Computed values

Y8Al (I4/mmm, #139) / r²SCAN / unit-cell volume (18 atoms): 555.7 Å³
Co3IrSi4 (R3, #146) / SevenNet-l3i5 (machine-learned potential) / unit cell volume (hexagonal axes): 278.8 Å³ / number of atoms in the cell: 24
Ti3SnO8 (P2, #3) / HSE06 / unit cell volume: 126.5 Å³ / number of formula units Z: 1
CdSnGeAsP (Pm) / HSE06 / unit cell volume: 120.9 Å³ / number of atoms in the cell: 5
CsBiO2 (C2/c, #15) / r2SCAN+rVV10 / unit cell volume: 374.7 Å³ / number of formula units Z: 4
W2FeSi2 (Immm, #71) / r²SCAN / cell volume (10 atoms): 130.3 Å³
BaAl2HfO6 (R32, #155) / r²SCAN / volume of the unit cell (hexagonal axes, 30 atoms): 323.2 Å³
AuBe7Si (P-3m1, #164) / r²SCAN / volume of the unit cell: 174.8 Å³ / number of formula units Z: 2
alpha-AgSbS2 (C2/c) / r²SCAN / unit cell volume: 777.0 Å³ / number of atoms in the cell: 32 / volume per atom: 24.28 Å³
Cs3TlF4 (R3m, #160) / PET-MAD-S 1.6 (machine-learned potential) / unit-cell volume (hexagonal axes, Z = 3): 632.2 Å³
HfZr3N4 (P-6m2) / MACE-MPA-0 (machine-learned potential) / unit-cell volume: 96.92 Å³ / number of formula units Z: 1
K2PbPBr (Cmmm, #65) / r²SCAN (remark: doubtful: the k-mesh, or the interpolation on it, may be too coarse) / volume of the unit cell (Z = 2): 354.7 Å³